| Formula | Space group | Method | Result |
|---|---|---|---|
| monoclinic PbBi₂F₈ | #12 | r²SCAN+rVV10 | unit cell volume (Z = 2) 314.8 Å³ |
| TaTeF2 | Immm | HSE06+D3 | volume of the conventional unit cell (Z = 4) 314.6 Å³ |
| tetragonal SrC2 | I4/mmm | PBEsol+D4 | unit cell volume (Z = 2) 109.0 Å³ |
| Ta2RhH2 | I4/mmm | DFT (r2SCAN) | volume of the unit cell 108.1 Å³; number of atoms in the cell 10 |
| rock-salt HfC | Fm-3m | PET-OMat-S (machine-learned potential) | cell volume 100.2 Å³; number of atoms in the cell 8; volume per atom 12.52 Å³ |
| tetragonal MoRu₃Si₂ | #123 | DFT (r2SCAN) | volume of the conventional unit cell (Z = 1) 78.57 Å³ |
| tetragonal TiSiC₂ | #115 | DFT (LDA) | volume of the unit cell 45.60 Å³; number of atoms in the cell 4 |
| rhombohedral ordered K₂.₅Li₀.₅Sb | #166 | HSE03 | unit-cell volume (hexagonal axes) 919.4 Å³; number of atoms in the cell 24 |
| trigonal Fe₃Co₂Pt | #164 | EAM (force field) | cell volume V (6 atoms) 68.82 Å³ |
| monoclinic Mn₂O₂(SeO₃) | #11 | r²SCAN+U+rVV10 | volume of the conventional unit cell 190.2 Å³; number of formula units Z 2 |
| monoclinic Zr₂OSe₃ | #11 | r²SCAN+rVV10 | volume of the conventional unit cell 1039 Å³; number of formula units Z 8; volume per atom 21.64 Å³ |
| tetragonal SnPb₂SiGe₄ | #82 | DFT (PBEsol) | conventional cell volume 445.2 Å³; number of formula units Z 2 |